Formula	Space group	Functional	Result
Pm4SmN5	I4, tetragonal	r²SCAN	conduction-band density-of-states effective mass 0.20 m₀; effective DOS N_c (T = 300 K) 2.3e+18 per cm³; CB1–CB2 separation 1.31 eV; m_h* 0.54 m₀; density-of-states mass m_d* for holes 1.2 m₀; effective valence band density of states (300 K) 3.5e+19 per cm³
La2MnGaO6	P21/c	r²SCAN+U	conduction-band density-of-states effective mass 1.7 m₀; effective DOS N_c (T = 300 K) 5.6e+19 per cm³; energy of the next same-spin conduction band above the lowest conduction band 0.00 eV; energy offset to the CBM of the other spin channel 1.78 eV; m_h* 1.3 m₀; density-of-states mass m_d* for holes 1.0 m₀
CsBr2F11	I4/mcm, tetragonal	r²SCAN	conduction-band density-of-states effective mass 5.8 m₀; effective DOS N_c (T = 300 K) 3.5e+20 per cm³; CB1–CB2 separation 0.03 eV; m_h* 14 m₀; density-of-states mass m_d* for holes 13 m₀; effective valence band density of states (300 K) 1.2e+21 per cm³
La6MnGe2S14	P3	r²SCAN	conduction-band density-of-states effective mass 2.0 m₀; effective DOS N_c (T = 300 K) 7.1e+19 per cm³; energy of the next same-spin conduction band above the lowest conduction band 0.02 eV; m_h* 7.6 m₀; density-of-states mass m_d* for holes 7.6 m₀; effective valence band density of states (300 K) 5.2e+20 per cm³
RbBeInBr4	P2_1/m, monoclinic	r²SCAN+rVV10	conduction-band density-of-states effective mass 1.5 m₀; effective DOS N_c (T = 300 K) 4.7e+19 per cm³; CB1–CB2 separation 0.26 eV; m_h* 1.6 m₀; density-of-states mass m_d* for holes 3.8 m₀; effective valence band density of states (300 K) 1.9e+20 per cm³
C4H9NOS2	P-1, triclinic	r²SCAN+rVV10	conduction-band density-of-states effective mass 6.1 m₀; effective DOS N_c (T = 300 K) 3.8e+20 per cm³; CB1–CB2 separation 0.06 eV; m_h* 4.3 m₀; density-of-states mass m_d* for holes 6.4 m₀; effective valence band density of states (300 K) 4.1e+20 per cm³
RbAgCoBr5	C2/c	r²SCAN+U+rVV10	conduction-band density-of-states effective mass 4.8 m₀; effective DOS N_c (T = 300 K) 2.7e+20 per cm³; energy of the next same-spin conduction band above the lowest conduction band 0.00 eV; m_h* 1.4 m₀; density-of-states mass m_d* for holes 4.2 m₀; effective valence band density of states (300 K) 2.2e+20 per cm³
Ca4GeBr4	C2/m, monoclinic	r²SCAN+rVV10	conduction-band density-of-states effective mass 0.72 m₀; effective DOS N_c (T = 300 K) 1.5e+19 per cm³; CB1–CB2 separation 0.65 eV; m_h* 0.75 m₀; density-of-states mass m_d* for holes 2.0 m₀; effective valence band density of states (300 K) 6.9e+19 per cm³